{"compound": "YSeI", "space_group": "No. 59", "system": "(001) in-plane biaxial strain of -3%", "method": "HSE06+D3", "longest distance from I to its first shell of neighbours [Å]": 3.011, "strain normal to the (001) plane [%]": 4.174}